| Compound | Symmetry | Theory | Theoretical direct band gap [eV] |
|---|---|---|---|
| Cu3CrF8 | C2 | HSE06 hybrid DFT | 0.15 |